Computed values

| Crystal | Symmetry | Method | net magnetic moment μ [Bohr magnetons per atom] |
|---|---|---|---|
| NbV4Ir5 | P4/mmm | DFT-r2SCAN | 0.0 |
| cristobalite-type BAsO4 | I-4 | DFT-r2SCAN | 0.0 |
| Y2PbTe | R-3m | r2SCAN+rVV10 | 0.0 |
| Ac3S4 | Pnma | r2SCAN+rVV10 | 0.0 |